Calculated properties

At the r²SCAN+rVV10 level, Bi4EuHg2Yb (I4mm) shows a plasma frequency of 2.80 eV, a rms Fermi velocity of 4.28 ×10⁵ m/s, a resistivity times mean free path of 30.0 ×10⁻¹⁶ Ω m², a lowest plasma frequency of 2.07 eV, a highest plasma frequency of 3.10 eV and a resistivity times mean free path along best axis of 26.0 ×10⁻¹⁶ Ω m².
At the r²SCAN level, Sr6PdAu5 (Cmmm) shows a plasma frequency of 5.25 eV, a rms Fermi velocity of 6.71 ×10⁵ m/s, a resistivity times mean free path of 12.8 ×10⁻¹⁶ Ω m², a lowest plasma frequency of 5.17 eV, a highest plasma frequency of 5.36 eV and a resistivity times mean free path along best axis of 12.4 ×10⁻¹⁶ Ω m².
According to r²SCAN, LiAg3Cl6 (Cmmm) has a plasma frequency of 0.77 eV, a rms Fermi velocity of 1.53 ×10⁵ m/s, a resistivity times mean free path of 142 ×10⁻¹⁶ Ω m², a lowest plasma frequency of 0.63 eV, a highest plasma frequency of 0.97 eV and a resistivity times mean free path along best axis of 87.7 ×10⁻¹⁶ Ω m².
According to r²SCAN, CuSb (P6_3/mmc) has a plasma frequency of 7.66 eV, a rms Fermi velocity of 9.90 ×10⁵ m/s, a resistivity times mean free path of 8.74 ×10⁻¹⁶ Ω m², a lowest plasma frequency of 7.51 eV, a highest plasma frequency of 7.94 eV and a resistivity times mean free path along best axis of 7.91 ×10⁻¹⁶ Ω m².
At the r²SCAN level, Ca2AgZn3 (Cm) shows a plasma frequency of 4.19 eV, a rms Fermi velocity of 5.04 ×10⁵ m/s, a resistivity times mean free path of 15.7 ×10⁻¹⁶ Ω m², a lowest plasma frequency of 3.70 eV, a highest plasma frequency of 4.83 eV and a resistivity times mean free path along best axis of 13.5 ×10⁻¹⁶ Ω m².
At the r²SCAN level, Mg2Pd5Zn5 (C2/m) shows a plasma frequency of 5.87 eV, a rms Fermi velocity of 8.44 ×10⁵ m/s, a resistivity times mean free path of 12.8 ×10⁻¹⁶ Ω m², a lowest plasma frequency of 5.02 eV, a highest plasma frequency of 6.44 eV and a resistivity times mean free path along best axis of 10.4 ×10⁻¹⁶ Ω m².
At the r²SCAN level, CuGa4Pt (P4/mmm) shows a plasma frequency of 7.59 eV, a rms Fermi velocity of 10.7 ×10⁵ m/s, a resistivity times mean free path of 9.50 ×10⁻¹⁶ Ω m², a lowest plasma frequency of 7.25 eV, a highest plasma frequency of 7.76 eV and a resistivity times mean free path along best axis of 9.10 ×10⁻¹⁶ Ω m².
At the r²SCAN level, Co2Hf3Si3 (Cmcm) shows a plasma frequency of 2.82 eV, a rms Fermi velocity of 3.06 ×10⁵ m/s, a resistivity times mean free path of 20.5 ×10⁻¹⁶ Ω m², a lowest plasma frequency of 2.15 eV, a highest plasma frequency of 3.19 eV and a resistivity times mean free path along best axis of 16.1 ×10⁻¹⁶ Ω m².